Simulation summary

* YGe2TaO8 in I-4, No. 82: HSE06+BSE lowest direct exciton binding energy 0.786 eV, optical gap (lowest bright exciton) 4.416 eV, real part of the complex refractive index at 589 nm with excitonic effects 2.198
* Ni4ZrSc3 in R-3m, No. 166: r2SCAN meta-GGA bulk modulus 124 GPa
* AlBaSiF in P4/nmm, No. 129: r2SCAN meta-GGA lattice parameter a 4.201 angstrom, c 9.887 angstrom, D_calc 4.024 g/cm³, average nearest-neighbor distance 2.597 angstrom
* MnB4 in Pnnm, No. 58, ε_biax = +2% in the (100) plane: AM05 calculated band gap 0.00 eV
* post-perovskite PtCaO3: r2SCAN meta-GGA (remark: without LO-TO splitting) highest Γ-point phonon frequency 671 cm^-1
* ZnGeO3 in Amm2: r2SCAN meta-GGA largest thickness-shear coupling k² 1.1 %, largest thin-film piezoelectric coefficient e31,f 0.26 C/m², maximum piezoelectric energy-harvesting figure of merit (FOM) 1.2 GPa
* Bi3Se4 in R-3m, No. 166: r²SCAN+rVV10 L* (CIELAB colour) 78, a* -3, b* -6, chroma (C*ab) 7
* CrPdO2 in R-3m, No. 166: rVV10 formation enthalpy -1.54 eV/atom